Simulation summary

Sr<sub>2</sub>Ir(OH)<sub>8</sub> in P2<sub>1</sub>/c, no. 14; r2SCAN; isochoric molar heat capacity at 50 K: 48 J/(mol K); isochoric molar heat capacity at 100 K: 116 J/(mol K); isochoric molar heat capacity at 200 K: 213 J/(mol K); isochoric molar heat capacity at 298 K: 272 J/(mol K); isochoric molar heat capacity at 600 K: 355 J/(mol K); isochoric molar heat capacity at 1000 K: 397 J/(mol K)
U<sub>3</sub>Ir<sub>3</sub>Sb<sub>4</sub> in I-43d, no. 220; r2SCAN; ΔE<sub>hull</sub>: 0.0 meV atom⁻¹; cohesive energy: 5.47 eV/atom; total density of states (TDOS) at E<sub>F</sub>: 0.85 per eV per atom; Sommerfeld constant without mass enhancement: 20.1 mJ/(mol K²); theoretical density: 13 g/cm3; heat of formation with spin-orbit effects included: -0.704 eV/atom
SrCuOSe in P6<sub>3</sub>mc, no. 186; r2SCAN; ΔE<sub>hull</sub>: 104 meV atom⁻¹; cohesive energy: 4.32 eV/atom; total density of states (TDOS) at E<sub>F</sub>: 0.66 per eV per atom; Sommerfeld constant without mass enhancement: 6.20 mJ/(mol K²); theoretical density: 5.17 g/cm3
TiVAl<sub>2</sub> in P4/mmm, no. 123; r2SCAN; ΔE<sub>hull</sub>: 28 meV atom⁻¹; cohesive energy: 4.51 eV/atom; total density of states (TDOS) at E<sub>F</sub>: 0.49 per eV per atom; Sommerfeld constant without mass enhancement: 4.60 mJ/(mol K²); theoretical density: 4.12 g/cm3